{"compound": "TiMnRh2", "space_group": "Fm-3m", "method": "r2SCAN+rVV10", "unit cell volume [Å³]": 227.0, "number of atoms in the cell": 16}